BiFe<sub>2</sub>Nb<sub>2</sub>Sb in Pm
functional: r²SCAN
splitting of the top two valence bands: 0.00 eV

C11H10N2O5S in P-1
functional: r²SCAN+rVV10
splitting of the top two valence bands: 0.09 eV

Na3DyTm2S6 in C2/m
functional: r²SCAN
splitting of the top two valence bands: 0.00 eV

ordered Ba<sub>0.5</sub>Sr<sub>0.5</sub>O<sub>2</sub> in C2/m
functional: r²SCAN
splitting of the top two valence bands: 0.03 eV

Ti<sub>3</sub>Zr<sub>5</sub>Pb<sub>8</sub>O<sub>24</sub> in Pm
functional: r²SCAN
splitting of the top two valence bands: 0.04 eV

Ag4Hg3Sn2Se9 in P1
functional: r²SCAN+rVV10
splitting of the top two valence bands: 0.03 eV

alpha-BeCl<sub>2</sub> in Ibam
functional: r²SCAN+rVV10
splitting of the top two valence bands: 0.35 eV

PtBr2 in R-3m
functional: r²SCAN+rVV10
splitting of the top two valence bands: 0.00 eV

Tl2Mg2Mo3O12 in P213
functional: r²SCAN
splitting of the top two valence bands: 0.00 eV

C2H10GaN in C2/c
functional: r²SCAN+rVV10
splitting of the top two valence bands: 0.00 eV

PaBeCsS<sub>4</sub> in P2<sub>1</sub>/m
functional: r²SCAN+rVV10
splitting of the top two valence bands: 0.46 eV

K<sub>2</sub>Rb<sub>2</sub>Sb<sub>2</sub>O<sub>5</sub> in Cm
functional: r²SCAN
splitting of the top two valence bands: 0.23 eV

AgNbO3 in R-3
functional: r²SCAN
splitting of the top two valence bands: 0.00 eV

RhInMgO<sub>4</sub> in P4<sub>1</sub>22
functional: r²SCAN
splitting of the top two valence bands: 0.00 eV

Mg<sub>3</sub>Sr<sub>4</sub>F<sub>14</sub> in P-62m
functional: r²SCAN
splitting of the top two valence bands: 0.00 eV

Cs2GeBr5F in I4mm
functional: r²SCAN+rVV10
splitting of the top two valence bands: 0.16 eV

C<sub>6</sub>H<sub>12</sub>FeN<sub>8</sub>O<sub>8</sub> in P-1
functional: r²SCAN+rVV10
splitting of the top two valence bands: 0.18 eV